Within r2SCAN+rVV10 with HSE06 band edges, a Zr dopant on an Y site in Rb$_2$YScTe$_4$ (space group No. 10) (optimal growth conditions for forming the defect) is found to have a formation energy with Fermi level in mid gap of -0.04 eV. A missing Ge atom in Ag$_4$HgGe$_2$S$_7$ (space group No. 9) (Wyckoff position 4a at (0.35, 0.33, 0.78), chemical potentials most favourable to the defect) was studied in r2SCAN with HSE06 band edges (remark: further charges may be stable), where its formation energy with Fermi level in mid gap equals 1.48 eV.